Simulation summary

crystal  symmetry  functional  cell volume V (Z = 2) [Å³]
Nb$_2$Pd$_3$S$_8$  Pbam  r2SCAN  541.3